## radium aluminum indium telluride RaAlInTe<sub>4</sub> (I222)
PET-MAD-S 1.6 (machine-learned potential) results
cell volume V: 549.7 Å³
number of formula units Z: 2

## Mo<sub>2</sub>Mn<sub>3</sub>Co intermetallic (R-3m)
SG4 results
unit cell volume (hexagonal axes, 18 atoms): 214.0 Å³

## CaPtZn<sub>2</sub> intermetallic (P4/mmm)
r²SCAN+SOC results
volume of the unit cell: 71.45 Å³
number of formula units Z: 1
volume per atom: 17.86 Å³

## ordered ScAs<sub>0.25</sub>P<sub>0.75</sub> (Pm-3m)
DFT-LDA results
unit-cell volume (8 atoms): 144.3 Å³

## MgZrGa6 (P4/mmm)
N12 results
cell volume: 134.6 Å³
number of atoms in the cell: 8
volume per atom: 16.82 Å³

## beta-indium(I) chloride (Cmcm)
DFT-LDA results
cell volume (Z = 4): 209.2 Å³

## SrCaCoF6 (P-31c)
r²SCAN+U results
volume of the conventional unit cell (18 atoms): 279.7 Å³
volume per atom: 15.54 Å³

## SnP (R-3m)
r²SCAN+D3(BJ) results
unit cell volume (hexagonal axes): 321.0 Å³
number of atoms in the cell: 12
volume per atom: 26.75 Å³

## IrCu (P4mm)
OFR2 results
cell volume: 77.43 Å³
number of atoms in the cell: 6

## Mn<sub>3</sub>Al intermetallic (Pm-3m)
r2SCAN meta-GGA results
conventional cell volume: 56.08 Å³
number of formula units Z: 1

## BiAsTe (Pnma)
DFT (PBEsol) results
unit cell volume (12 atoms): 340.5 Å³

## SnGe<sub>2</sub>Si<sub>5</sub> (R3m)
DFT-LDA results
unit cell volume (hexagonal axes): 518.1 Å³
number of formula units Z: 3